HSE06 hybrid DFT predicts that CdO [Fm3̄m] has a computed energy band gap of 0.86 eV. Measurements on it find an optical gap of 2.1 eV (mostly optical data, may exceed electronic gap).
r2SCAN meta-GGA gives IrNaCs₂F₆ [Fm3̄m] a dNN(Ir–F) of 2.03 Å, a dNN(Na–F) of 2.35 Å and a dNN(Cs–F) of 3.10 Å.
r2SCAN+D4 predicts that C₄H₅N₃O₅ [P1̄] ((001) in-plane biaxial strain of -0.75%) has a computed energy band gap of 2.89 eV.
r2SCAN with spin–orbit coupling gives holes in CaAl2SiO6 [Cc] (remark: The holes are so heavy that they may hop rather than move in bands, which the calculation assumes) a thermopower at 900 K for a doping level of 1e+18 cm⁻³ of 877 μV/K, a thermopower at 900 K for a doping level of 1e+19 cm⁻³ of 679 μV/K, a thermopower at 900 K for a doping level of 1e+20 cm⁻³ of 480 μV/K and a thermopower at 900 K for a doping level of 1e+21 cm⁻³ of 281 μV/K.
MACE-MPA-0 (machine-learned potential) gives Hf₂ZnCaO₆ [Imm2] a lowest zone-center optical phonon frequency (negative if imaginary) of -82.56 1/cm.
r2SCAN meta-GGA predicts that ThNa₂TeO₆ [R3̄] has an energy above the convex hull of 40 meV per atom, an energy of cohesion of 5.05 eV per atom, a volumetric mass density of 6.10 g/cm³ and a SOC-corrected formation energy of -2.304 eV per atom.
r2SCAN with HSE06 band edges gives cadmium-site lithium in ZnCdMg₂S₄ [I4̄2m] (remark: further charges may be stable) a number of unpaired electrons per defect of charge 0 of 1 and a number of unpaired electrons per defect of charge -1 of 0.00.
HSE06 with spin–orbit coupling predicts that electrons in antiperovskite Sc3InC [Pm-3m] has a thermopower at 900 K for a doping level of 1e+18 cm⁻³ of -13 μV/K, a thermopower at 900 K for a doping level of 1e+19 cm⁻³ of -16 μV/K, a thermopower at 900 K for a doping level of 1e+20 cm⁻³ of -34 μV/K and a thermopower at 900 K for a doping level of 1e+21 cm⁻³ of -81 μV/K.
HSE12s+SOC gives CaCuNiP2 [I-4m2] a computed energy band gap of 0.00 eV.
r2SCAN+rVV10 shifted to the HSE06 gap gives C13H9IN2O2 [P-1] a direct absorption onset at α = 1 μm⁻¹ of 2.82 eV, a computed excess of the optical onset over the energy gap of 0.06 eV, a direct absorption onset at α = 10 μm⁻¹ of 3.57 eV, a direct contribution to the absorption coefficient at 589 nm of 0.00 per μm and an ideal PCE at 0.5 μm absorber thickness (direct transitions only) of 6.5 %.
r2SCAN meta-GGA gives the (101) surface of ZnAl2GeN4 [I-42m] (ending in half a plane of Zn over N, from the bulk band edges) a conduction band minimum below the vacuum level of 2.72 eV.
r2SCAN meta-GGA predicts that AlMo₂Ge₃ [C2] has a net spin moment of 0.12 Bohr magnetons per atom.
r2SCAN+rVV10 gives Pnma SrTa₂O₆(100) with a P2₁/c MoO₂(101̄) overlayer (remark: this method failed a lab check: work of separation) a work of interfacial separation of 1.19 J/m2.
r2SCAN meta-GGA predicts that CaSc3 [P-6m2] has a cell volume per atom of 28.0 A^3/atom.
r2SCAN meta-GGA gives Ga₂Ir₂Ba [Fddd] a B0 of 94 GPa.
r2SCAN+rVV10 predicts that LiNa₃Br₄ [Cmmm] has a computed energy band gap of 5.12 eV.
r2SCAN with spin–orbit coupling gives WSe₂ [P6̄m2] (remark: The undoped crystal's own electrons and holes change the coefficient by 10 μV/K or more up to 10¹⁸ per cm³ at 900 K, and the second set's often at heavier doping and lower temperature too. Those values hang on the gap, and on giving electrons and holes the same relaxation time. r2SCAN usually makes a gap too narrow. HSE06 gives these bands a gap of 1.46 eV) an intrinsic a-axis conductivity normalised by the relaxation time τ at 600 K of 0.00018 ×10¹⁸ per Ω m s and an intrinsic a-axis conductivity normalised by the relaxation time τ at 900 K of 0.014 ×10¹⁸ per Ω m s.
HSE06 hybrid DFT predicts that a (101̄) slab of TiBO₃ [C2/c] (O-terminated, with TiBO beneath, from the bulk band edges) has a surface ionization potential of 5.56 eV.
r2SCAN meta-GGA predicts that Ag2Mg2TeO6 [C2/m] has a highest polar LO phonon frequency of 736 1/cm.
r2SCAN with HSE06 band edges gives gallium-site tin in GaLiSi₂O₆ [C2/c] (remark: The perfect crystal gains by a distortion that a defect or a carrier set off in another calculation, so it is probably unstable at 0 K, and these numbers are for the undistorted form) a FWHM at room temperature of the luminescence from hole capture by a centre of charge -1 of 0.82 eV.
r2SCAN meta-GGA predicts that Ga₁₂PtY₄ [Im3̄m] has a phonon free energy at 50 K of 26 meV per atom, a phonon free energy at 100 K of 21 meV per atom, a phonon free energy at 200 K of 0.0 meV per atom, a phonon free energy at 298 K of -33 meV per atom, a phonon free energy at 600 K of -178 meV per atom and a phonon free energy at 1000 K of -429 meV per atom.
r2SCAN with HSE06 band edges gives O vacancy in Ca2Al2Sn2O9 [Pbcn] (site 8d at 0.01 0.23 0.93, in the growth that favours it most) (remark: further charges may be stable) a formation energy with the Fermi level at midgap of 0.70 eV.
r2SCAN meta-GGA predicts that Tl₁₁Cd₂Cs₅ [Amm2] has an elastic stiffness C11 of 33.3 GPa, an elastic stiffness C12 of 5.6 GPa, an elastic stiffness C13 of 7.5 GPa, an elastic stiffness C22 of 25.6 GPa, an elastic stiffness C23 of 8.2 GPa and an elastic stiffness C33 of 19.5 GPa.
r2SCAN+rVV10 and r2SCAN gives AlGaMgTe₂Se₂ [C2] (remark: signs depend on the cell's orientation) a piezoelectric coefficient d34 of -2.8 pC/N and a piezoelectric coefficient d36 of 0.6 pC/N.